Computed values

Ta8Ni7B6 (P-6, hexagonal) by r2SCAN -> strain ε of the best symmetry-retaining coincidence lattice with GaN(0001) 1.3 %, minimal coincident interface area (MCIA) with GaN(0001) at 2% tolerance 35 Å², misfit strain for the best simple symmetry-preserving match to GaN(0001) 1.3 %, strain ε at the optimal simple lattice match with GaN(0001) 1.3 %